Computed values

At the r2SCAN meta-GGA level, Ag3ScO3 [#167] shows a unit-cell volume (hexagonal axes) of 632.5 Å³ and a number of atoms in the cell of 42.

According to r2SCAN meta-GGA, ZnTa2N4 [#19] has a unit-cell volume (28 atoms) of 334.6 Å³.

At the MACE-MPA-0 (machine-learned potential) level, elpasolite Rb2KScF6 [Fm-3m] shows a unit-cell volume (40 atoms) of 778.9 Å³ and a volume per atom of 19.47 Å³.

At the HSE06 hybrid DFT level, Y2TiMoO8 [I-4] shows a unit-cell volume of 289.9 Å³ and a number of atoms in the cell of 24.